Calculated properties

r2SCAN predicts that Rb3K(O2)3 [C2/c] has an energy above hull of 33 meV/atom, a cohesive energy of 3.01 eV/atom, a states at Fermi level of 0.56 per eV per atom, an unenhanced Sommerfeld coefficient of 13.1 mJ/(mol K²) and a density of 3.35 g/cm³. r2SCAN gives MgRuB4 [Pbam] an energy above hull of 38 meV/atom, a cohesive energy of 5.71 eV/atom, a states at Fermi level of 0.29 per eV per atom, an unenhanced Sommerfeld coefficient of 4.02 mJ/(mol K²) and a density of 4.99 g/cm³. r2SCAN gives LaRh4Cu [P-6m2] an energy above hull of 0.0 meV/atom, a cohesive energy of 5.31 eV/atom, a states at Fermi level of 0.85 per eV per atom, an unenhanced Sommerfeld coefficient of 12.00 mJ/(mol K²) and a density of 10.05 g/cm³. r2SCAN gives Sc4BBr5 [C2/m] an energy above hull of 0.0 meV/atom, a cohesive energy of 4.46 eV/atom, a states at Fermi level of 0.44 per eV per atom, an unenhanced Sommerfeld coefficient of 10.3 mJ/(mol K²) and a density of 4.16 g/cm³.